First-principles data

Calculations on Ag2CuPd8 in C2/m with r²SCAN yield a mean Bader basin volume V_Bader of Pd of 15.5 Å^3, a mean Bader basin volume V_Bader of Cu of 11.3 Å^3 and a mean Bader basin volume V_Bader of Ag of 15.1 Å^3.
Calculations on Mg6ScY in P4/mmm with r²SCAN yield a mean Bader basin volume V_Bader of Y of 23.8 Å^3, a mean Bader basin volume V_Bader of Sc of 20.1 Å^3 and a mean Bader basin volume V_Bader of Mg of 24.0 Å^3.
With r²SCAN, we obtain for Nb3O8 in Pmma a mean Bader basin volume V_Bader of Nb of 9.1 Å^3 and a mean Bader basin volume V_Bader of O of 14.9 Å^3.
Calculations on CuF6Pd in R-3 with r²SCAN yield a mean Bader basin volume V_Bader of Cu of 8.1 Å^3, a mean Bader basin volume V_Bader of Pd of 10.6 Å^3 and a mean Bader basin volume V_Bader of F of 12.7 Å^3.
Calculations on Cl18LuNb6Tl in R3 with r²SCAN yield a mean Bader basin volume V_Bader of Tl of 32.0 Å^3, a mean Bader basin volume V_Bader of Lu of 13.5 Å^3, a mean Bader basin volume V_Bader of Nb of 13.8 Å^3 and a mean Bader basin volume V_Bader of Cl of 27.3 Å^3.
With r2SCAN+rVV10, we obtain for Mg5TeSe4 in I-4m2 a mean Bader basin volume V_Bader of Mg of 7.0 Å^3, a mean Bader basin volume V_Bader of Te of 55.2 Å^3 and a mean Bader basin volume V_Bader of Se of 46.0 Å^3.
With r²SCAN, we obtain for Yb3Ag2Al7 in R-3m a mean Bader basin volume V_Bader of Yb of 17.2 Å^3, a mean Bader basin volume V_Bader of Ag of 24.7 Å^3 and a mean Bader basin volume V_Bader of Al of 18.8 Å^3.
With r²SCAN, we obtain for Li4Pt in I4/m a mean Bader basin volume V_Bader of Li of 3.8 Å^3 and a mean Bader basin volume V_Bader of Pt of 58.0 Å^3.
With r²SCAN, we obtain for Cr2CsGaO8 in C2/m a mean Bader basin volume V_Bader of Cs of 35.5 Å^3, a mean Bader basin volume V_Bader of Ga of 6.8 Å^3, a mean Bader basin volume V_Bader of Cr of 7.3 Å^3 and a mean Bader basin volume V_Bader of O of 16.4 Å^3.
Calculations on Co5ErP3 in Pnma with r²SCAN yield a mean Bader basin volume V_Bader of Er of 13.2 Å^3, a mean Bader basin volume V_Bader of Co of 10.4 Å^3 and a mean Bader basin volume V_Bader of P of 13.9 Å^3.
With r²SCAN, we obtain for Al12BaNi6 in R-3m a mean Bader basin volume V_Bader of Ba of 25.7 Å^3, a mean Bader basin volume V_Bader of Ni of 26.2 Å^3 and a mean Bader basin volume V_Bader of Al of 9.4 Å^3.
Calculations on Ba8Nb7O24 in P3m1 with r²SCAN yield a mean Bader basin volume V_Bader of Ba of 22.1 Å^3, a mean Bader basin volume V_Bader of Nb of 9.5 Å^3 and a mean Bader basin volume V_Bader of O of 13.4 Å^3.